First-principles data

We ran r²SCAN (on a learned potential's structures, which DFT didn't relax again where its forces were small, with any size correction from that potential's own relaxations) on TiCrNa₂N₄ (I4̄) (ion: Na, by: vacancy, directions: 3) and found that its Em (Na vacancy, 3D) is 0.29 eV.